1. HgGe2O5 (C2/c): derived from HSE06 and from an estimate of the branch point (r2SCAN) shifted CNL position E<sub>CNL</sub> − E<sub>C</sub> 0.38 eV
2. monoclinic GaAl<sub>2</sub>N<sub>3</sub> (Cm, No. 8): derived from HSE06 and from an estimate of the branch point (r2SCAN+rVV10) shifted CNL position E<sub>CNL</sub> − E<sub>C</sub> -1.827 eV